First-principles data

Within r2SCAN meta-GGA, tungsten(V) oxytribromide (WOBr3) (P2_1/c, monoclinic) is found to have a unit cell volume of 529.8 Å³ and a number of atoms in the cell of 20.